Simulation summary

crystal & space group & method & remark & result \\
\hline
rhombohedral ScBi$_2$FeO$_6$ & R3 & PET-OMat-S (machine-learned potential) & not the ground state & volume of the unit cell (hexagonal axes, Z = 3) 404.0 Å³ \\
Ir2GaB2 & I4/mmm & DFT (PBEsol) & - & volume of the unit cell 113.0 Å³; number of formula units Z 2 \\
PbTi2ZrS6 & P4/mmm & DFT (PBEsol) & - & volume of the unit cell (10 atoms) 194.3 Å³ \\
monoclinic MgZnGe$_2$O$_6$ & Cm & DFT (PBEsol) & - & volume of the unit cell 221.5 Å³; number of formula units Z 2 \\
monoclinic BaFe$_4$O$_6$ & C2/m & PBE+U & - & volume of the unit cell 272.8 Å³; number of atoms in the cell 22 \\
hexagonal Ca$_3$Ag$_3$SbPAs & P$\bar{6}$ & rSCAN & - & volume of the unit cell 198.3 Å³; number of atoms in the cell 9 \\
monoclinic Y$_2$Ni$_2$Ga$_3$ & C2/m & SevenNet-l3i5 (machine-learned potential) & - & volume of the unit cell 249.8 Å³; number of formula units Z 2; volume per atom 17.84 Å³ \\
orthorhombic NiMnSb$_2$O$_8$ & Imm2 & r2SCAN+U & - & volume of the unit cell 257.5 Å³; number of formula units Z 2 \\